PBEsol+DMFT run on MgZrNi2 [Amm2], (010) slab, 6.7-Å-thick slab finished: electronic heat capacity coefficient γ = 10.732 mJ/(mol K²)
PBEsol+DMFT run on Ag2CuAlSe4 [I-4], +3.6% uniaxial strain along [001], other dimensions held finished: electronic heat capacity coefficient γ = 18.600 mJ/(mol K²)
PBEsol+DMFT run on TiAlN2 [Pmmn] finished: electronic heat capacity coefficient γ = 4.012 mJ/(mol K²)
PBEsol+DMFT run on Zr3NbCN3 [Amm2] finished: electronic heat capacity coefficient γ = 6.160 mJ/(mol K²)
PBEsol+DMFT run on Sc2ZrTiAg8 [I4/mmm] finished: electronic heat capacity coefficient γ = 41.35 mJ/(mol K²)
PBEsol+DMFT run on Ta2Mo2CN [Pm] finished: electronic heat capacity coefficient γ = 6.252 mJ/(mol K²)
PBEsol+DMFT run on TaNb2Au6 [R-3m], at 2 GPa finished: electronic heat capacity coefficient γ = 6.714 mJ/(mol K²)
PBEsol+DMFT run on HfTiVN3 [P3m1], under biaxial strain of -1.6% in the (0001) plane finished: electronic heat capacity coefficient γ = 15.558 mJ/(mol K²)
PBEsol+DMFT run on IrCoGe2 [P4/mmm], (110) surface, 6.2 Å film finished: electronic heat capacity coefficient γ = 16.972 mJ/(mol K²)
PBEsol+DMFT run on TaMoAs2 [Imm2] finished: electronic heat capacity coefficient γ = 3.564 mJ/(mol K²)
PBEsol+DMFT run on Ti4CoPd [P4/mmm], (110) slab, 8.5-Å-thick slab finished: electronic heat capacity coefficient γ = 22.500 mJ/(mol K²)
PBEsol+DMFT run on Nb2C [P-3m1] finished: electronic heat capacity coefficient γ = 2.916 mJ/(mol K²); vs lab value: NbC0.5 (alloy, orthorhombic): Sommerfeld coefficient = 0.839 mJ/(mol K²)
PBEsol+DMFT run on ZrV2N [Cmmm], pressure: 5 GPa finished: electronic heat capacity coefficient γ = 11.412 mJ/(mol K²)
PBEsol+DMFT run on TaPt2Pd [Pmmn], -1.6% biaxial strain in the (001) plane finished: electronic heat capacity coefficient γ = 3.524 mJ/(mol K²)
PBEsol+DMFT run on HfRuP [P-62m] finished: electronic heat capacity coefficient γ = 5.511 mJ/(mol K²)
PBEsol+DMFT run on Co3Pd [P63/mmc], (0001) slab, 8.2-Å-thick slab finished: electronic heat capacity coefficient γ = 161.88 mJ/(mol K²)
PBEsol+DMFT run on MoPd3 [P63/mmc] finished: electronic heat capacity coefficient γ = 11.452 mJ/(mol K²)
PBEsol+DMFT run on Ti3MoCo2Si2Ge [Ima2] finished: electronic heat capacity coefficient γ = 17.460 mJ/(mol K²)
PBEsol+DMFT run on NbSnPtSe6 [R3], at 1 GPa finished: electronic heat capacity coefficient γ = 10.674 mJ/(mol K²)
PBEsol+DMFT run on TiZrZn2 [Fm-3m], keeping the HfZrZn2 lattice finished: electronic heat capacity coefficient γ = 2.540 mJ/(mol K²)
PBEsol+DMFT run on Hf2CrMn3 [R-3m], under biaxial strain of -1.2% in the (10-10) plane finished: electronic heat capacity coefficient γ = 33.234 mJ/(mol K²)
PBEsol+DMFT run on MoCuAl2 [P4/mmm] finished: electronic heat capacity coefficient γ = 8.472 mJ/(mol K²)
PBEsol+DMFT run on TiW2N3 [P63mc] finished: electronic heat capacity coefficient γ = 9.768 mJ/(mol K²)
PBEsol+DMFT run on Ni2Au [P-3m1], keeping the Rh2Au lattice finished: electronic heat capacity coefficient γ = 94.68 mJ/(mol K²)
PBEsol+DMFT run on Nb3Ag [Pm-3n] finished: electronic heat capacity coefficient γ = 22.424 mJ/(mol K²)
PBEsol+DMFT run on LuZrTi4Co6 [I4/mmm] finished: electronic heat capacity coefficient γ = 64.16 mJ/(mol K²)
PBEsol+DMFT run on Co2HfZr2S8 [C2/m], keeping the Mn2HfZr2S8 lattice finished: electronic heat capacity coefficient γ = 51.90 mJ/(mol K²)
PBEsol+DMFT run on CoNiTe2O2 [P4mm], under biaxial strain of -1.2% in the (001) plane finished: electronic heat capacity coefficient γ = 41.136 mJ/(mol K²)
PBEsol+DMFT run on Ti3CuAl2 [P2/m], (001) slab, 6.8-Å-thick slab finished: electronic heat capacity coefficient γ = 20.478 mJ/(mol K²)
PBEsol+DMFT run on Ta3W2Co [P4/mmm] finished: electronic heat capacity coefficient γ = 13.566 mJ/(mol K²)
PBEsol+DMFT run on Y2FeAu [P4/mmm], +0.75% biaxial strain in the (001) plane finished: electronic heat capacity coefficient γ = 14.056 mJ/(mol K²)
PBEsol+DMFT run on Ca2MoO4 [I4/mmm] finished: electronic heat capacity coefficient γ = 10.661 mJ/(mol K²)